Sc2Hf3N4 (space group P-3m1) by r2SCAN -> formation enthalpy -1.90 eV atom⁻¹
chalcopyrite CdGeP2 (space group I-42d, no. 122) by r2SCAN+rVV10 -> net spin moment 0.00 μB per atom
monoclinic BaCaTe2 (space group C2/m, no. 12) by r2SCAN+rVV10 -> shear modulus 21.2 GPa, Young's modulus 53.1 GPa, Poisson's ratio σ 0.25, crystal density 4.79 g cm⁻³, bulk modulus 35.5 GPa, universal elastic anisotropy index 0.98
rhombohedral Mg2ScSbO6 (space group R3, no. 146), p-type transport by r2SCAN + SOC -> thermoelectric power at 900 K and a carrier density of 1e+18 cm⁻³ 913 uV/K, thermoelectric power at 900 K and a carrier density of 1e+19 cm⁻³ 714 uV/K, thermoelectric power at 900 K and a carrier density of 1e+20 cm⁻³ 516 uV/K, thermoelectric power at 900 K and a carrier density of 1e+21 cm⁻³ 318 uV/K
trigonal CsMnFeCl6 (space group P-31m, no. 162) by PBEsol -> mean density of states in a window of roughly ±0.4 eV centred on E_F 0.599 states/eV per atom, spin polarization near E_F -22.86 %, max. atomic spin moment m_s 4.050 μB, total energy with respect to the P312-ordered phase -8.622 meV atom⁻¹
rhombohedral Sr3Bi2Se4Te2 (space group R-3m, no. 166), lattice fixed to that of Sr3Bi2S4Te2 by mTASK -> theoretical lowest direct bandgap 1.461 eV
BaSnO3(100) grown on NdSF(001) by r2SCAN+rVV10 -> separation work 1.03 J/m2, shortest nearest-neighbor distance across the interface 2.64 Å, interface dipole potential -1.15 eV
tetragonal FePd6Bi (space group P4/mmm, no. 123) by r2SCAN -> plasma frequency 2.36 eV, Fermi velocity v_F (rms) 3.12 ×10⁵ m/s, figure of merit ρ_0λ 30.6 ×10⁻¹⁶ Ω m², ħω_p,min 2.11 eV, ħω_p (max) 2.48 eV, product of bulk resistivity and mean free path (ρ_0λ) along the optimal axis 26.8 ×10⁻¹⁶ Ω m²